When RbAgCdTe2 in I-4m2 is calculated with r2SCAN + spin-orbit coupling, the SOC-induced valence-band spin splitting is 0.00 meV, the spin-splitting energy ΔE (CB) is 0.00 meV and the conduction band spin splitting parameter αc is 0.12 eV Å.
When a (101) slab of chalcopyrite-type zinc germanium phosphide (outermost layer a half layer of P, subsurface Zn, P and Ge) is calculated with DFT (r2SCAN), the mean surface energy γ is 1.01 J m-2, the depth of empty surface states below the conduction band minimum is 0.89 eV and the directionally averaged mean tensile surface stress f is 2.5 N/m.
When a (100) slab of CePdPtGe2 in P4/nmm is calculated with DFT (r2SCAN), the WF is 4.1 eV.
We ran PET-OMat-S (machine-learned potential) on CsRb2P in Fm-3m and found that its softest optical mode frequency at q = 0 (negative if unstable) is 54.14 cm⁻¹.
When Al on Zn's site next to a vacancy of Ga in InGaZnO4 in P2/m (an ordered alloy) is calculated with PBE0 (remark: Al_Zn–v_Ga(-2) can rearrange into a lower defect; Al_Zn–v_Ga can rearrange into a lower defect), the metastable (−/2−) level relative to the valence band maximum is 1.78 eV.
When a gallium-on-germanium antisite defect (Ga_Ge) in AGGS in I-4 is calculated with r2SCAN with HSE06 band edges (remark: further charges may be stable), the acceptor ionization energy (0/−) is 0.63 eV and the (0/−) level's depth below the conduction band minimum is 2.44 eV.
We ran GFN1-xTB (tight binding) on NiRu7 in Fm-3m and found that its V/N is 14 A^3/atom.
We ran DFT (r2SCAN) on Pd3Cu2Ga in Cmmm and found that its intraband plasma frequency is 5.68 eV, its rms electron group velocity at EF is 8.05 ×10⁵ m/s, its ρλ is 12.8 ×10⁻¹⁶ Ω m², its ωp,min is 4.80 eV, its maximum plasma energy ħω_p is 6.74 eV and its resistivity × MFP along the best axis is 9.49 ×10⁻¹⁶ Ω m².
When Ti4CrGe3 in I4/mcm is calculated with DFT (r2SCAN), the electron occupation of the 3d subshell per titanium atom is 3.0, the occupied Ti 3d band centre relative to EF is -1.61 eV, the electron occupation of the 3d subshell per chromium atom is 5.1, the occupied Cr 3d band centre relative to EF is -2.21 eV, the electron occupation of the 4s subshell per germanium atom is 1.4 and the occupied Ge 4s band centre relative to EF is -9.28 eV.
We ran r2SCAN+rVV10 on La2Rh3Sn5 in Ibam (remark: the magnetic order is undecided) and found that its highest magnetic moment on any atom is 0.24 Bohr magnetons, its saturation magnetic polarisation Js is 0.00 T, its magnitude of the spin polarisation of the Fermi-level density of states is 0.00 % and its energy of the lowest non-ferromagnetic order relative to the ferromagnetic state is -1 meV per magnetic atom.
When LaBi2Sb2 in Cmcm is calculated with r2SCAN+rVV10, the Vzz at the La nucleus is 5.88 ×10²¹ V/m², the EFG asymmetry (La) is 0.62, the La quadrupolar coupling magnitude is 29.3 MHz and the highest-frequency La NQR line is 6.02 MHz.
Experiment gives BiTaO4 (phase not stated) a density of 9.149 g/cm³ (from XRD lattice parameters). When bismuth tantalate in Pnna is calculated with DFT (r2SCAN), the convex hull distance ΔE_hull is 0.0 meV per atom, the cohesive energy is 6.03 eV per atom, the crystal density is 9.06 g/cm^3 and the ΔEf with SOC is -2.347 eV per atom.
When SrCu5P2 in R-3m is calculated with DFT (r2SCAN), the formation energy per atom is -0.2 eV per atom.
We ran r2SCAN with HSE06 band edges on a zirconium substitutional on lutetium (Zr_Lu) in Lu6WO12 in R-3 (remark: further charges may be stable) and found that its spectral width of the emission at T = 300 K (h⁺ capture, initial q = 0) is 0.64 eV.
We ran DFT-PBEsol on a nickel substitutional on silicon (Ni_Si) in BaCo2Si2 in I4/mmm (substituted fraction x = 1/10) (remark: doubtful: this method may have relaxed the cell to another structure than the given one) and found that its DOS within ~0.4 eV of EF is 0.694 states/eV per atom.
We ran r2SCAN with HSE06 band edges on a gallium substitutional on germanium (Ga_Ge) in SrAl2GeO6 in C2/c (remark: further charges may be stable) and found that its free-to-bound emission linewidth at 300 K (electron capture in charge state 0) is 0.75 eV.